Dy9Mn7Au14 in I4mm by PBE => cell volume (Z = 2) 1274 Å³
Ag2 Ru2 Sc2 Zr1 in I4/mmm, no. 139 by r²SCAN => cell volume 245.8 Å³, number of atoms in the cell 14, volume per atom 17.56 Å³
monoclinic zirconia in P2₁/c, no. 14 by HSEsol => cell volume 137.5 Å³, number of formula units Z 4
wurtzite GaAs in P63mc by PBE => cell volume (Z = 2) 94.76 Å³
F4 Pt1 Ti1 in P2₁/m, no. 11 by r2SCAN+U => cell volume (72 atoms) 1106 Å³
Tl2InBi3 in P4/mmm by optB88-vdW => cell volume (Z = 1) 196.0 Å³
In1 Sb2 Se1 in C2/m, no. 12 by r2SCAN+rVV10 => cell volume (16 atoms) 499.7 Å³
Ta1 W3 in C2/m, no. 12 by PBEsol => cell volume (Z = 4) 257.4 Å³
Ca2 Ga1 Ni3 in R3̄m, no. 166 by HSE06 => cell volume (hexagonal axes, Z = 3) 294.1 Å³
Pd2 Sn1 Y1 in Fm3̄m, no. 225 by r²SCAN => cell volume 308.3 Å³, number of atoms in the cell 16, volume per atom 19.27 Å³
Cu3 Hf2 Rh1 in P4mm, no. 99 by MACE-MPA-0 (machine-learned potential) => cell volume (Z = 1) 93.29 Å³, volume per atom 15.55 Å³
Al4 Au1 Ga2 La1 in P4/mmm, no. 123 by optB86b-vdW => cell volume 155.5 Å³, number of atoms in the cell 8
PtPdCo2Ge4 in Pm by PBE => cell volume 120.2 Å³, number of formula units Z 1, volume per atom 15.03 Å³
Mo1 Se2 Te2 V1 in Pm, no. 6 by rVV10 => cell volume 286.3 Å³, number of atoms in the cell 12, volume per atom 23.86 Å³
Ni7 Ti1 in P6̄m2, no. 187 by PBEsol => cell volume 86.62 Å³, number of formula units Z 1
Bi1 Ru1 Y1 in F4̄3m, no. 216 by vdW-DF2 => cell volume (12 atoms) 325.9 Å³
In4 P1 Sb3 in P4̄3m, no. 215 by r2SCAN+rVV10 => cell volume 257.4 Å³, number of formula units Z 1
Ca1 Cu2 O3 in Pmmn, no. 59 by MACE-MPA-0 (machine-learned potential) => cell volume 153.6 Å³, number of formula units Z 2, volume per atom 12.80 Å³
Al2 N4 Si1 Zn1 in Pm, no. 6 by r2SCANh => cell volume 82.59 Å³, number of atoms in the cell 8, volume per atom 10.32 Å³
Ag5AuGe2 in Amm2 by PET-MAD-S 1.6 (machine-learned potential) => cell volume (Z = 2) 278.2 Å³, volume per atom 17.39 Å³
β-tantalum oxynitride by r2SCAN+D4 => cell volume 127.3 Å³, number of formula units Z 4
Al15 Cr1 Ti16 in P4/mmm, no. 123 by r²SCAN => cell volume (Z = 1) 516.2 Å³
Cd4 S2 Se1 Te1 in Cm, no. 8 by revPBE => cell volume (16 atoms) 486.6 Å³
cubic Laves phase LaAl2 in Fd-3m by MACE-MPA-0 (machine-learned potential) => cell volume (Z = 8) 538.8 Å³
ScZrNi2Sn2 in R3m by r²SCAN => cell volume (hexagonal axes, 18 atoms) 345.1 Å³, volume per atom 19.17 Å³
Fe1 Mn1 O5 V1 in C2/c, no. 15 by r²SCAN => cell volume (Z = 4) 393.3 Å³
B1 Cu1 O2 in C2/c, no. 15 by r2SCAN+rVV10 => cell volume (Z = 4) 167.9 Å³, volume per atom 10.49 Å³
La2Si3 in Fmmm by r²SCAN => cell volume 1014 Å³, number of atoms in the cell 40, volume per atom 25.35 Å³
thallium antimony telluride in R3̄m, no. 166 by PBE => cell volume (hexagonal axes) 418.1 Å³, number of atoms in the cell 12, volume per atom 34.84 Å³
Ba1 O2 Se1 Sn1 in P4/mmm, no. 123 by PBE+D3(BJ) => cell volume 97.90 Å³, number of atoms in the cell 5
C1 F1 La1 N2 in Cmcm, no. 63 by r²SCAN => cell volume (20 atoms) 265.4 Å³
CsCl-type thallium iodide by r²SCAN => cell volume 76.52 Å³, number of atoms in the cell 2